We ran r²SCAN on WNi14Zn [P4/mmm] and found that its ρλ product along the least favorable axis is 21.5 ×10⁻¹⁶ Ω m² and its transport spin polarization is 38 %. When monoclinic C6H3ClF3NO [P21/c, #14] is calculated with r²SCAN+rVV10, the energy above the convex hull is 199 meV atom⁻¹, the cohesive energy is 4.99 eV/atom and the ρ_calc is 1.94 g/cm3. When tetragonal SrCoNiP2 [I-4m2, #119] is calculated with r²SCAN, the E_f is -0.9 eV/atom. When orthorhombic LaAuGaAl2 [Imm2, #44] is calculated with PBEsol (remark: without LO-TO splitting), the maximum zone-center phonon frequency (no LO-TO splitting) is 343 cm-1. When monoclinic CrRhPt [C2/m, #12] is calculated with r²SCAN, the ωp is 4.41 eV, the rms electron group velocity at EF is 4.10 ×10⁵ m/s, the ρλ is 11.5 ×10⁻¹⁶ Ω m², the ωp,min is 3.05 eV, the ωp,max is 5.05 eV and the resistivity–mean free path product along the best axis is 9.66 ×10⁻¹⁶ Ω m². When MgRhSi3 [Imm2] is calculated with r²SCAN, the occupation n_4d per Rh atom is 8.6, the centre of gravity of the occupied Rh 4d states with respect to the Fermi energy is -3.69 eV, the occupation n_3p per Si atom is 2.9 and the centre of gravity of the occupied Si 3p states with respect to the Fermi energy is -4.70 eV. When a-Sb40In12Te27Se21 is calculated with r²SCAN with HSE06's shift (remark: a learned potential made the glass; this method failed a lab check: Tauc gap, between like materials), the computed optical band gap Eg from the Tauc plot is 0.587 eV. We ran r²SCAN on orthorhombic LaMg10Zn2 [Fmmm, #69] and found that its DOS at EF is 0.34 per eV per atom. When tetragonal Ca4Al2N [I41/amd, #141] is calculated with r²SCAN, the principal component of the electric field gradient at the aluminum site is -0.92 ×10²¹ V/m², the asymmetry parameter of the electric field gradient at Al is 0.36, the size of the Al NMR quadrupolar coupling CQ is 3.26 MHz, the highest pure quadrupole resonance frequency of aluminum is 0.955 MHz, the principal component of the electric field gradient at the nitrogen site is -0.53 ×10²¹ V/m² and the asymmetry parameter of the electric field gradient at N is 0.00. We ran r²SCAN+rVV10 with HSE06 band edges on tetragonal CuBSe2 (101) on a tetragonal WO3 (001) substrate and found that its VBO (CuBSe2 relative to WO3) is 1.92 eV and its CBO (CuBSe2 relative to WO3) is 2.60 eV. When monoclinic ordered GeTe0.8Se0.2 [C2/m, #12] is calculated with HSE06 + SOC, the 900 K conductivity-to-relaxation-time ratio (undoped) is 2.8 ×10¹⁸ per Ω m s. When the (111) surface of cubic Fe10GaB3 [Fm-3m, #225] is calculated with r²SCAN, the vacuum work function is 4.0 eV. We ran r²SCAN with HSE06 band edges on a hydrogen interstitial (H_{i}) in scheelite LuNbO4 [I41/a, #88] and found that its (1+/1-) charge transition level above the VBM is 4.06 eV and its (1+/1-) charge transition level below the CBM is 1.29 eV. We ran r²SCAN on Co2MnSe4 [Fd-3m] and found that its B0 is 86 GPa. When monoclinic Nb4Co5Ir3 [P2/m, #10] is calculated with PBEsol, the cell volume per atom is 14 Å3/atom. We ran r²SCAN on rhombohedral BaPtF6 [R-3, #148] and found that its valence-band separation Ev1 − Ev2 is 0.00 eV.